When F1 Sb1 Sn1 (P-6m2, #187) is calculated with PBE+D3(BJ), the volume of the conventional unit cell is 61.25 Å³ and the number of atoms in the cell is 3.